{"formula": "Mg2Au3Cu", "sg": "Cmmm", "xc": "PET-MAD-S 1.6 (machine-learned potential)", "bulk elastic modulus [GPa]": 84}